DFT results

| Formula | Symmetry | Theory | Polycrystalline longitudinal sound velocity [km/s] | Speed of sound (shear waves, polycrystal) [km/s] | Debye characteristic temperature from elastic data [K] |
|---|---|---|---|---|---|
| RbVBr6 | F-43m | PET-OMat-S (machine-learned potential) | 1.464 | 0.655 | 65.71 |
| Ca6Sn2O | Fm-3m, cubic | SevenNet-l3i5 (machine-learned potential) | 4.315 | 2.495 | 275.2 |